When Co6Ga5Al in Cmmm is calculated with r²SCAN, the Fermi-level DOS projected onto Co 3d orbitals (per eV per Co atom) is 0.45, the Fermi-level DOS projected onto Ga 4s orbitals (per eV per Ga atom) is 0.010, the Fermi-level DOS projected onto Ga 4p orbitals (per eV per Ga atom) is 0.11 and the Fermi-level DOS projected onto Al 3p orbitals (per eV per Al atom) is 0.11.

We ran r²SCAN+rVV10 on CaSn2As2 in R-3m and found that its Fermi-level DOS projected onto Ca 3d orbitals (per eV per Ca atom) is 0.023, its Fermi-level DOS projected onto Sn 5s orbitals (per eV per Sn atom) is 0.024, its Fermi-level DOS projected onto Sn 5p orbitals (per eV per Sn atom) is 0.043, its Fermi-level DOS projected onto As 4s orbitals (per eV per As atom) is 0.011 and its Fermi-level DOS projected onto As 4p orbitals (per eV per As atom) is 0.038.

When Sr3Ag2In3 in Cmcm is calculated with r²SCAN, the Fermi-level DOS projected onto Sr 4d orbitals (per eV per Sr atom) is 0.60, the Fermi-level DOS projected onto Ag 4d orbitals (per eV per Ag atom) is 0.063, the Fermi-level DOS projected onto In 5s orbitals (per eV per In atom) is 0.034 and the Fermi-level DOS projected onto In 5p orbitals (per eV per In atom) is 0.94.

When CoTeSe2 in P21/m is calculated with r²SCAN+rVV10, the Fermi-level DOS projected onto Co 3d orbitals (per eV per Co atom) is 0.66, the Fermi-level DOS projected onto Te 5s orbitals (per eV per Te atom) is 0.021, the Fermi-level DOS projected onto Te 5p orbitals (per eV per Te atom) is 0.37 and the Fermi-level DOS projected onto Se 4p orbitals (per eV per Se atom) is 0.41.

When ZrNb5C5 in C2/m is calculated with r²SCAN, the Fermi-level DOS projected onto Zr 4d orbitals (per eV per Zr atom) is 0.19, the Fermi-level DOS projected onto Nb 4d orbitals (per eV per Nb atom) is 0.54 and the Fermi-level DOS projected onto C 2p orbitals (per eV per C atom) is 0.12.

We ran r²SCAN on Ba2In15Sn2 in R-3m and found that its Fermi-level DOS projected onto Ba 5d orbitals (per eV per Ba atom) is 0.37, its Fermi-level DOS projected onto In 5s orbitals (per eV per In atom) is 0.11, its Fermi-level DOS projected onto In 5p orbitals (per eV per In atom) is 0.30, its Fermi-level DOS projected onto Sn 5s orbitals (per eV per Sn atom) is 0.097 and its Fermi-level DOS projected onto Sn 5p orbitals (per eV per Sn atom) is 0.35.

We ran r²SCAN on CuAu6Sn in C2/m and found that its Fermi-level DOS projected onto Cu 3d orbitals (per eV per Cu atom) is 0.079, its Fermi-level DOS projected onto Au 5d orbitals (per eV per Au atom) is 0.078, its Fermi-level DOS projected onto Sn 5s orbitals (per eV per Sn atom) is 0.087 and its Fermi-level DOS projected onto Sn 5p orbitals (per eV per Sn atom) is 0.45.

When Hf2B3 in Cmcm is calculated with r²SCAN, the Fermi-level DOS projected onto Hf 5d orbitals (per eV per Hf atom) is 0.45 and the Fermi-level DOS projected onto B 2p orbitals (per eV per B atom) is 0.072.

We ran r²SCAN+rVV10 on Sc5Sb4Te in I4/m and found that its Fermi-level DOS projected onto Sc 3d orbitals (per eV per Sc atom) is 0.42, its Fermi-level DOS projected onto Sb 5s orbitals (per eV per Sb atom) is 0.002, its Fermi-level DOS projected onto Sb 5p orbitals (per eV per Sb atom) is 0.064, its Fermi-level DOS projected onto Te 5s orbitals (per eV per Te atom) is 0.002 and its Fermi-level DOS projected onto Te 5p orbitals (per eV per Te atom) is 0.044.

We ran r²SCAN on MgAgAu2 in Fm-3m and found that its Fermi-level DOS projected onto Ag 4d orbitals (per eV per Ag atom) is 0.045 and its Fermi-level DOS projected onto Au 5d orbitals (per eV per Au atom) is 0.049.

When Sc4CuZnAl2 in R-3m is calculated with r²SCAN, the Fermi-level DOS projected onto Sc 3d orbitals (per eV per Sc atom) is 1.03, the Fermi-level DOS projected onto Cu 3d orbitals (per eV per Cu atom) is 0.23, the Fermi-level DOS projected onto Zn 3d orbitals (per eV per Zn atom) is 0.013 and the Fermi-level DOS projected onto Al 3p orbitals (per eV per Al atom) is 0.13.

We ran r²SCAN on FePtP in P4/nmm and found that its Fermi-level DOS projected onto Fe 3d orbitals (per eV per Fe atom) is 0.90, its Fermi-level DOS projected onto Pt 5d orbitals (per eV per Pt atom) is 0.17 and its Fermi-level DOS projected onto P 3p orbitals (per eV per P atom) is 0.073.

When BaEuHgTe3 in Cmcm is calculated with r²SCAN+rVV10, the Fermi-level DOS projected onto Ba 5d orbitals (per eV per Ba atom) is 0.008, the Fermi-level DOS projected onto Eu 5d orbitals (per eV per Eu atom) is 0.004, the Fermi-level DOS projected onto Eu 4f orbitals (per eV per Eu atom) is 0.74, the Fermi-level DOS projected onto Hg 5d orbitals (per eV per Hg atom) is 0.00, the Fermi-level DOS projected onto Te 5s orbitals (per eV per Te atom) is 0.001 and the Fermi-level DOS projected onto Te 5p orbitals (per eV per Te atom) is 0.010.

We ran r²SCAN on HoFe5P3 in Pnma and found that its Fermi-level DOS projected onto Ho 5d orbitals (per eV per Ho atom) is 0.28, its Fermi-level DOS projected onto Fe 3d orbitals (per eV per Fe atom) is 0.63 and its Fermi-level DOS projected onto P 3p orbitals (per eV per P atom) is 0.14.

We ran r²SCAN on Sr2Ni3PtSb4 in P-4m2 and found that its Fermi-level DOS projected onto Sr 4d orbitals (per eV per Sr atom) is 0.36, its Fermi-level DOS projected onto Ni 3d orbitals (per eV per Ni atom) is 0.68, its Fermi-level DOS projected onto Pt 5d orbitals (per eV per Pt atom) is 0.43, its Fermi-level DOS projected onto Sb 5s orbitals (per eV per Sb atom) is 0.063 and its Fermi-level DOS projected onto Sb 5p orbitals (per eV per Sb atom) is 0.42.

We ran r²SCAN on Y4InN2S in P-6m2 and found that its Fermi-level DOS projected onto Y 4d orbitals (per eV per Y atom) is 0.66, its Fermi-level DOS projected onto In 5s orbitals (per eV per In atom) is 0.032, its Fermi-level DOS projected onto In 5p orbitals (per eV per In atom) is 0.39, its Fermi-level DOS projected onto N 2p orbitals (per eV per N atom) is 0.044 and its Fermi-level DOS projected onto S 3p orbitals (per eV per S atom) is 0.049.

We ran r²SCAN on YZrZn4 in Pmmm and found that its Fermi-level DOS projected onto Y 4d orbitals (per eV per Y atom) is 1.13, its Fermi-level DOS projected onto Zr 4d orbitals (per eV per Zr atom) is 1.76 and its Fermi-level DOS projected onto Zn 3d orbitals (per eV per Zn atom) is 0.019.

When Sr2MnGaTe5 in Cmc21 is calculated with r²SCAN+rVV10, the Fermi-level DOS projected onto Sr 4d orbitals (per eV per Sr atom) is 0.032, the Fermi-level DOS projected onto Mn 3d orbitals (per eV per Mn atom) is 0.14, the Fermi-level DOS projected onto Ga 4s orbitals (per eV per Ga atom) is 0.002, the Fermi-level DOS projected onto Ga 4p orbitals (per eV per Ga atom) is 0.014, the Fermi-level DOS projected onto Te 5s orbitals (per eV per Te atom) is 0.005 and the Fermi-level DOS projected onto Te 5p orbitals (per eV per Te atom) is 0.23.

We ran r²SCAN on Sc8Ag2Sn in C2/m and found that its Fermi-level DOS projected onto Sc 3d orbitals (per eV per Sc atom) is 0.69, its Fermi-level DOS projected onto Ag 4d orbitals (per eV per Ag atom) is 0.046, its Fermi-level DOS projected onto Sn 5s orbitals (per eV per Sn atom) is 0.011 and its Fermi-level DOS projected onto Sn 5p orbitals (per eV per Sn atom) is 0.15.

When TiTa6Mo5 in Cmmm is calculated with r²SCAN, the Fermi-level DOS projected onto Ti 3d orbitals (per eV per Ti atom) is 1.79, the Fermi-level DOS projected onto Ta 5d orbitals (per eV per Ta atom) is 0.66 and the Fermi-level DOS projected onto Mo 4d orbitals (per eV per Mo atom) is 0.72.

When YRh6Si4 in P-6m2 is calculated with r²SCAN, the Fermi-level DOS projected onto Y 4d orbitals (per eV per Y atom) is 0.35, the Fermi-level DOS projected onto Rh 4d orbitals (per eV per Rh atom) is 0.37 and the Fermi-level DOS projected onto Si 3p orbitals (per eV per Si atom) is 0.15.

When Rh3Pt5 in Cmmm is calculated with r²SCAN, the Fermi-level DOS projected onto Rh 4d orbitals (per eV per Rh atom) is 1.94 and the Fermi-level DOS projected onto Pt 5d orbitals (per eV per Pt atom) is 1.24.

When Ti5NbAl2 in I4/mmm is calculated with r²SCAN, the Fermi-level DOS projected onto Ti 3d orbitals (per eV per Ti atom) is 0.78, the Fermi-level DOS projected onto Nb 4d orbitals (per eV per Nb atom) is 0.61 and the Fermi-level DOS projected onto Al 3p orbitals (per eV per Al atom) is 0.26.

We ran r²SCAN on YMg15 in P-6m2 and found that its Fermi-level DOS projected onto Y 4d orbitals (per eV per Y atom) is 1.95.